Compound, Space group, System, Functional, Result
C₂H₅NO₂, P2₁, at 4 GPa, HSE06+BSE, binding energy Eb of the lowest-energy direct exciton 3.240 eV; energy of the lowest optically active exciton 5.805 eV; index of refraction at 589 nm (excitons included) 1.761
F-43m BeTe(100) on F-43m GaSb(110), -, -, r2SCAN+rVV10, ideal work of separation 0.57 J/m^2; minimum distance across the interface d_min 2.30 angstrom; interface dipole 0.74 eV